Calculations on PaHTeI (No. 160) with r2SCAN+rVV10 yield a conventional cell volume (hexagonal axes) of 321.1 Å³, a number of atoms in the cell of 12 and a volume per atom of 26.76 Å³.
Calculations on Ge₂Si (No. 141) with DFT-LDA yield a unit cell volume of 256.4 Å³, a number of formula units Z of 4 and a volume per atom of 21.37 Å³.
Calculations on Ti₂MoPt (No. 123) with optB88-vdW yield a unit-cell volume of 63.11 Å³ and a number of atoms in the cell of 4.
With r2SCAN meta-GGA, we obtain for Ba2ZnP2 (Ibam) a conventional cell volume of 573.8 Å³ and a number of formula units Z of 4.
With r2SCAN+rVV10, we obtain for In₆AlAs₇ (No. 146) a cell volume (hexagonal axes, Z = 3) of 1144 Å³.
Calculations on Mg₂V₂O₇ (No. 15) with r2SCAN meta-GGA yield a unit cell volume of 585.6 Å³, a number of atoms in the cell of 44 and a volume per atom of 13.31 Å³.
Calculations on L12-ordered PdFe₃ with DFT (PBEsol) yield a unit cell volume (Z = 1) of 49.45 Å³.
Calculations on NiTcO₃ (No. 148) with r2SCAN+U yield a unit-cell volume (hexagonal axes, Z = 6) of 313.2 Å³ and a volume per atom of 10.44 Å³.
Calculations on Nb2Co2Cu (P4/mbm) with PET-OMat-S (machine-learned potential) yield a unit cell volume of 142.1 Å³, a number of formula units Z of 2 and a volume per atom of 14.21 Å³.
With r2SCAN meta-GGA, we obtain for CsPrS2 (R-3m) (remark: doubtful: the cell isn't fully relaxed) a volume of the conventional unit cell (hexagonal axes) of 380.1 Å³ and a number of atoms in the cell of 12.
Calculations on Sc₆BiSb (No. 187) with SevenNet-l3i5 (machine-learned potential) yield a unit cell volume (Z = 1) of 186.2 Å³.
With DFT (PBEsol), we obtain for TaNb (P21/m) a unit-cell volume of 70.34 Å³ and a number of formula units Z of 2.
Calculations on C₃₀H₃₀HgN₄ (No. 2) with r2SCAN+rVV10 yield a unit cell volume of 591.5 Å³ and a number of atoms in the cell of 65.
With r2SCAN meta-GGA, we obtain for Ca2GeAs2 (P21/c) a unit cell volume (20 atoms) of 488.0 Å³ and a volume per atom of 24.40 Å³.
With r2SCAN meta-GGA, we obtain for Mn4Cu3Al (Immm) a unit cell volume of 181.1 Å³, a number of atoms in the cell of 16 and a volume per atom of 11.32 Å³.
With DFT (PBE), we obtain for Sm₂O₂Te (No. 139) a volume of the unit cell (Z = 2) of 207.2 Å³.